Task: estimate the PBEsol result for TaRhCoPt [Pmmm, no. 47] (+0.5% [001] uniaxial strain).
Answer: orbital magnetic moment of the most magnetic element 0.001 μB, energy relative to the unstrained structure 0.293 meV atom⁻¹ and tension-positive uniaxial stress 1.466 GPa

Task: estimate the r²SCAN result for tellurium incorporated on the selenium sublattice (Te_Se) in Na2H4NiSe2O10 [P-1, no. 2] (site fraction 1/4) (remark: doubtful: the cell isn't fully relaxed).
Answer: ΔE_sub -0.1 eV

Q: What does r²SCAN+U+rVV10 give for TlHoCoCl6 [P312, no. 149]?
A: The energy separation to the next valence band of the same spin is 0.06 eV.

Task: estimate the r²SCAN result for V4InC2P [P-6m2].
Answer: V–C nearest-neighbor distance 2.01 Å, V–P nearest-neighbor distance 2.39 Å and V–In nearest-neighbor distance 2.92 Å

Q: What does r²SCAN+SOC give for Ca2BeP2 [Cmc2_1, no. 36]?
A: The spin-splitting energy ΔE (VB) is 0.00 meV, the linear spin-splitting coefficient for holes is 0.07 eV Å and the conduction-electron spin splitting is 1 meV.

Task: estimate the r²SCAN result for Be2Zn3CdTe6 [P1, no. 1].
Answer: formation energy from the elements -0.5 eV/atom

Q: What does r²SCAN+rVV10 give for CrNbTe4 [P2/m, no. 10]?
A: The Cr–Te nearest-neighbor distance is 2.72 Å and the Nb–Te nearest-neighbor distance is 2.77 Å.

Q: What does r²SCAN+U give for Ba2LaMoO6 [C2/m, no. 12] (remark: without LO-TO splitting)?
A: The maximum zone-center phonon frequency (no LO-TO splitting) is 761 cm-1.

Q: What does r²SCAN+rVV10 give for KAlSiS4 [I-4, no. 82]?
A: The vibrational free energy at 50 K is 48 meV atom⁻¹, the vibrational free energy at 100 K is 45 meV atom⁻¹, the vibrational free energy at 200 K is 29 meV atom⁻¹, the vibrational free energy at 298 K is 5 meV atom⁻¹, the vibrational free energy at 600 K is -108 meV atom⁻¹ and the vibrational free energy at 1000 K is -315 meV atom⁻¹.

Task: estimate the r²SCAN shifted to the HSE06 gap result for Li3Nb4O12 [P1, no. 1].
Answer: RI (long-wavelength limit) 2.22, ε∞ 4.92, refractive index at 589 nm 2.43, long-wavelength birefringence 0.120, birefringence Δn at 589 nm 0.227 and direct absorption onset at α = 1 μm⁻¹ 2.15 eV

Task: estimate the HSE06 result for Au2Ga2Se3Te [C2, no. 5].
Answer: computed minimum direct energy gap 0.821 eV

Task: estimate the r²SCAN+rVV10 result for Os2NBr8 [C2/m].
Answer: number of 5d electrons per osmium atom in filled states 6.1, centroid of the occupied Os 5d PDOS (E_VBM = 0) -3.64 eV, number of 2p electrons per nitrogen atom in filled states 3.5, centroid of the occupied N 2p PDOS (E_VBM = 0) -5.97 eV, number of 4p electrons per bromine atom in filled states 5.2 and centroid of the occupied Br 4p PDOS (E_VBM = 0) -2.34 eV

Q: What does PBEsol give for D022 titanium trialuminide?
A: The formation energy from the elements is -0.4 eV/atom.
In experiments on TiAl3 (I4/mmm), the formation enthalpy is -142.3 kJ/mol (γ).

Task: estimate the r²SCAN result for Ti2VCo [P4/mmm].
Answer: total magnetic moment per atom 0.0 μB per atom

Task: estimate the r²SCAN result for BaCa2Ti2H14 [I4/mmm].
Answer: bulk modulus B0 59 GPa

Task: estimate the ωB97X result for CaO3 [Aea2].
Answer: computed minimum direct energy gap 10.11 eV